Calculated properties

r2SCAN0 gives BeMgGeTe4 (space group I-4) a cell volume of 421.9 Å³ and a number of atoms in the cell of 14. r2SCAN predicts that ULu2O6 (space group P-3m1) has a conventional cell volume of 110.9 Å³ and a number of atoms in the cell of 9. HSEsol gives Heusler AlHfNi2 a volume of the conventional unit cell of 216.3 Å³ and a number of atoms in the cell of 16. PET-OMat-S (machine-learned potential) predicts that ordered Ba0.25Ca0.75O (space group C2/m) has a conventional cell volume of 259.3 Å³, a number of atoms in the cell of 16 and a volume per atom of 16.20 Å³. PBEsol gives Ag2GaBS4 (space group C2) (remark: doubtful: it relaxed to a cell whose proportions differ from the given one's by over 8%) a unit cell volume (16 atoms) of 291.8 Å³. r2SCAN gives Au6Cu5Pd (space group Immm) a cell volume V (Z = 2) of 355.9 Å³. PBE predicts that Hf2Zr7Co2As4 (space group P4/mbm) has a cell volume V (Z = 2) of 563.4 Å³. LDA gives InB3Sb2As2 (space group Amm2) a volume of the conventional unit cell of 298.9 Å³, a number of atoms in the cell of 16 and a volume per atom of 18.68 Å³. PBE predicts that Ir3Nb (space group Pm-3m) has a volume of the conventional unit cell (Z = 1) of 60.16 Å³. PET-OMAD-S+D3(BJ) (machine-learned potential) gives TiZrN2Br2 (space group Pmm2) a unit cell volume of 111.4 Å³, a number of formula units Z of 1 and a volume per atom of 18.56 Å³. LDA predicts that FeNa2H4 (space group I4/mmm) has a unit cell volume (Z = 2) of 123.0 Å³. PBEsol gives ordered Mg0.8Zn0.2S (space group R3m) a unit-cell volume (hexagonal axes) of 655.2 Å³ and a number of atoms in the cell of 30. PET-MAD-S 1.6 (machine-learned potential) gives α-quartz germanium oxide (space group P3121) a unit cell volume (Z = 3) of 123.2 Å³. r2SCAN predicts that ordered HfTe0.75Se1.25 (space group R3m) has a unit cell volume (hexagonal axes) of 1022 Å³ and a number of atoms in the cell of 36. r2SCAN gives magnesium hafnate (space group P4mm) a cell volume V (5 atoms) of 68.51 Å³ and a volume per atom of 13.70 Å³. PBEsol gives AlGa3In2As6 (space group Cm) a volume of the conventional unit cell (24 atoms) of 586.8 Å³. r2SCAN gives TiLaGe3 (space group P63/mmc) a conventional cell volume of 204.3 Å³ and a number of formula units Z of 2. r2SCAN+rVV10 predicts that NaAuSb (space group P63mc) has a cell volume of 133.4 Å³ and a number of atoms in the cell of 6. PBE gives GaIn3Mg2O8 (space group R-3m) a cell volume (hexagonal axes) of 530.9 Å³, a number of formula units Z of 3 and a volume per atom of 12.64 Å³. PET-OMAD-S (machine-learned potential) gives Sn2PdNi5 (space group I4/mmm) a conventional cell volume (16 atoms) of 208.4 Å³ and a volume per atom of 13.02 Å³. HSE06 gives Ir4Rh2NiAl7 (space group C2/m) a unit-cell volume (28 atoms) of 366.6 Å³ and a volume per atom of 13.09 Å³. r2SCAN gives Zr2HgLiTe4 (space group P-3m1) a unit cell volume (Z = 1) of 237.0 Å³. SCAN gives Al2CoRu (space group I4/mmm) a volume of the unit cell (16 atoms) of 195.8 Å³. PBEsol gives Zr7LaSi8 (space group Cm) a volume of the conventional unit cell (Z = 2) of 581.8 Å³ and a volume per atom of 18.18 Å³.